DFT results

r2SCAN+U predicts that rhombohedral CuNi2AsO6 (No. 146) (remark: without LO-TO splitting) has a top optical phonon of 671 cm⁻¹. DFT-LDA predicts that Si substituting for O (site 5 of 5) in Y2GeO5 (C2/c) (1 in 20) has a calculated widest gap near the Fermi level of 1.680 eV and a calculated gap between filled and empty levels of 0.903 eV.